First-principles data

hexagonal SnCoU (11-21) (P-62m, #189) was studied in r2SCAN (remark: on the CoSn side of (11−21), with the saddle 0.47 eV below the gas), where its barrier to splitting gaseous H2O in r2SCAN equals 0.00 eV.